Calculated properties

r²SCAN run on RhTe2 (space group Pa-3) (remark: metallic, and in good metals electrons carry most of the heat) finished: electronic thermal conductivity κe at 300 K estimated using the Wiedemann-Franz law = 16 W/m·K, bulk/shear modulus ratio = 1.87, longitudinal wave speed cL = 4.52 km/s, transverse wave speed cT = 2.52 km/s, mean sound velocity vm = 2.81 km/s, characteristic Debye temperature Θ = 295 K, amorphous limit of the lattice thermal conductivity = 0.66 W/m·K